First-principles data

HfTiTa₄Nb₄Se₁₆ (space group No. 156) by optB88-vdW (remark: the magnetic order is undecided) -> net magnetic moment 0.22 μB/formula unit
Sc3Ti6C8 (space group P-31m) by r²SCAN (remark: the magnetic order is undecided) -> total spin moment per formula unit 0.91 μB